DFT results

Ni<sub>3</sub>Na<sub>2</sub>O<sub>7</sub> (space group P-1) by r²SCAN+U → cell volume V 257.5 Å³, number of atoms in the cell 24
TiCrSe<sub>2</sub> (space group P-3m1) by r2SCAN → conventional cell volume 73.44 Å³, number of formula units Z 1
Pb5Ga3 (space group Pmmm) by PBEsol → unit cell volume (Z = 1) 207.3 Å³
ordered Al<sub>0.625</sub>In<sub>0.375</sub>Sb<sub>0.5</sub>As<sub>0.5</sub> (space group Cm) by PBEsol → volume of the unit cell (32 atoms) 909.1 Å³, volume per atom 28.41 Å³
AlGa<sub>2</sub>NP<sub>2</sub> (space group I-4m2) by r2SCAN → conventional cell volume 204.4 Å³, number of formula units Z 2, volume per atom 17.03 Å³
Ni<sub>2</sub>PtFe<sub>2</sub> (space group Cm) by PBEsol → unit cell volume 118.1 Å³, number of atoms in the cell 10, volume per atom 11.81 Å³
InZn<sub>2</sub>Y<sub>2</sub> (space group P4/mbm) by PBEsol → unit cell volume 218.5 Å³, number of atoms in the cell 10
PtSn<sub>2</sub>Se<sub>6</sub> (space group C2/m) by r²SCAN+rVV10 → cell volume V (Z = 2) 444.9 Å³, volume per atom 24.72 Å³
ZnHgSeTe (space group P3m1) by r2SCAN → volume of the unit cell 115.6 Å³, number of formula units Z 1, volume per atom 28.91 Å³
PdPS (space group Pbcn) by r²SCAN+rVV10 → unit cell volume 434.4 Å³, number of formula units Z 8, volume per atom 18.10 Å³
Y<sub>3</sub>GaN<sub>4</sub> (space group C2/m) by r2SCAN → cell volume V (16 atoms) 216.5 Å³, volume per atom 13.53 Å³
Cs4TeSeS4 (space group No. 8) by r²SCAN+D3(BJ)-ATM → conventional cell volume 710.5 Å³, number of formula units Z 2
HgCd<sub>2</sub>SeTe<sub>2</sub> (space group Cm) by r2SCAN → unit cell volume 397.4 Å³, number of formula units Z 2
TiTcH (space group P4/mmm) by r2SCAN → conventional cell volume 32.73 Å³, number of atoms in the cell 3, volume per atom 10.91 Å³
NbTiS<sub>3</sub> (space group P3m1) by r2SCAN → conventional cell volume (5 atoms) 92.20 Å³
BaBeAsH (space group P3m1) by PBEsol → unit cell volume 71.67 Å³, number of formula units Z 1, volume per atom 17.92 Å³